With GGA-PBE, we obtain for monoclinic ordered Ga₀.₅Al₀.₅P₀.₇₅As₀.₂₅ [Cm, No. 8] a unit cell volume (16 atoms) of 344.4 Å³. Calculations on HfZr2Ti3Sn3 [Amm2] with MS-B86bl yield a unit cell volume (Z = 2) of 371.7 Å³. With GGA-PBEsol, we obtain for Y2NiZn [Fm-3m] a unit cell volume of 321.7 Å³ and a number of formula units Z of 4. Calculations on trigonal Au₃FrS₂ [P3̄m1, No. 164] with TM yield a unit cell volume (Z = 1) of 165.3 Å³ and a volume per atom of 27.55 Å³. With HSEsol, we obtain for monoclinic Au₄Mn [C2/m, No. 12] (remark: not the ground state) a unit cell volume of 167.5 Å³ and a number of atoms in the cell of 10. Calculations on orthorhombic Sc₃CsO₅ [Pnma, No. 62] with r2SCAN+rVV10 yield a unit cell volume (Z = 4) of 512.3 Å³. With r2SCAN meta-GGA, we obtain for tetragonal Cr₂CsOS₂ [P4/mmm, No. 123] a unit cell volume (Z = 1) of 119.0 Å³ and a volume per atom of 19.83 Å³. Calculations on Cr [Pm-3n] with r2SCAN meta-GGA yield a unit cell volume of 91.68 Å³ and a number of atoms in the cell of 8. Calculations on trigonal NbTaN [P3m1, No. 156] with PET-OMAD-S (machine-learned potential) yield a unit cell volume of 39.70 Å³ and a number of formula units Z of 1. With non-SCC DFTB (tight binding), we obtain for SiC [Amm2] a unit cell volume of 181.2 Å³, a number of atoms in the cell of 16 and a volume per atom of 11.33 Å³. Calculations on tetragonal Ga₂CuCo [I4̄m2, No. 119] with DFT-LDA yield a unit cell volume (8 atoms) of 95.06 Å³. Calculations on rhombohedral AlPt₂Y [R3̄m, No. 166] with PET-MAD-S 1.6 (machine-learned potential) yield a unit cell volume (hexagonal axes) of 228.6 Å³, a number of formula units Z of 3 and a volume per atom of 19.05 Å³.